Simulation summary

Compound; Symmetry; Theory; Remark; Result
I41md TaP(101) on P-3m1 TiS2(0001); -; r2SCAN+rVV10; this method failed a lab check: work of separation; work of separation per unit area 1.46 J m-2
NbTe₈Zr₃; No. 166; r2SCAN+rVV10; -; calculated bandgap in the monolayer limit 0.00 eV